trigonal HgSeTeZn [P3m1, trigonal] was studied in Stillinger-Weber (force field), where its unit cell volume equals 222.9 Å³ and its number of formula units Z equals 2. Within revTPSS, tetragonal AgZr2 [I4/mmm, tetragonal] is found to have a unit cell volume (6 atoms) of 124.9 Å³. Within DFT-r2SCAN, BiAs3O6 [Pc] is found to have a cell volume V (20 atoms) of 323.2 Å³. orthorhombic Na2P2PdPtS8 [Fmmm, orthorhombic] was studied in HSE12, where its unit cell volume equals 1359 Å³ and its number of atoms in the cell equals 56. Nb2AlGa5 [Cmmm] was studied in MACE-MPA-0 (machine-learned potential), where its volume of the conventional unit cell equals 250.7 Å³ and its number of formula units Z equals 2. Within mBEEF, trigonal AsBaHMg [P3m1, trigonal] is found to have a unit-cell volume (4 atoms) of 91.50 Å³. Within r2SCAN0, hcp Re [P63/mmc] is found to have a volume of the conventional unit cell (2 atoms) of 28.82 Å³. Within vdW-DF2, orthorhombic Al9Mo2W [Fmmm, orthorhombic] is found to have a volume of the conventional unit cell of 757.1 Å³ and a number of atoms in the cell of 48. Within DFT-PBE, orthorhombic AsHfNi [Pnma, orthorhombic] is found to have a unit-cell volume of 182.4 Å³, a number of atoms in the cell of 12 and a volume per atom of 15.20 Å³. CuZn2As2O6 [Pbam] was studied in r2SCAN+U, where its unit cell volume equals 686.0 Å³ and its number of formula units Z equals 4. Within GFN1-xTB (tight binding), hexagonal-diamond Ge is found to have a cell volume V (4 atoms) of 97.40 Å³. Within DFT-r2SCAN, NaRh6AlSi3 [P-6m2] is found to have a unit cell volume (Z = 1) of 158.2 Å³. monoclinic BiBrO2Sr [P21/m, monoclinic] was studied in vdW-DF3-opt2, where its unit cell volume (10 atoms) equals 228.6 Å³. Within r2SCAN+D3(BJ), trigonal SSe7TiZr3 [P3m1, trigonal] is found to have a cell volume V (12 atoms) of 291.4 Å³. In2GaAl2As5 [C2/m] was studied in DFT-PBEsol, where its unit-cell volume (20 atoms) equals 401.0 Å³ and its volume per atom equals 20.05 Å³. triclinic NPTe [P-1, triclinic] was studied in r2SCAN+rVV10, where its cell volume equals 1297 Å³ and its number of atoms in the cell equals 60.